First-principles data

non-crystalline Hf0.62Y0.38O0.89N0.62 by r2SCAN+rVV10 (remark: a learned potential made the glass) → electronic dielectric constant 5.25, static dielectric constant 21.9
non-crystalline Te40Se34Ge26 by r2SCAN+rVV10 (remark: a learned potential made the glass) → electronic dielectric constant 9.86, static dielectric constant 15.6